Calculated properties

At the PET-OMAD-S (machine-learned potential) level, rhombohedral ordered Ge₀.₂₅Si₀.₇₅ [R3m, No. 160] shows a unit-cell volume (hexagonal axes, 12 atoms) of 247.2 Å³ and a volume per atom of 20.60 Å³.
According to GGA-PBEsol, orthorhombic ScPb₂NbO₆ [Amm2, No. 38] has a cell volume V of 274.3 Å³ and a number of atoms in the cell of 20.
According to r2SCAN+rVV10, rock-salt TbBi has a volume of the conventional unit cell (Z = 4) of 249.7 Å³.
According to GGA-PBEsol, B2 HfCo [Pm-3m] (remark: not the ground state) has a volume of the unit cell (2 atoms) of 30.11 Å³.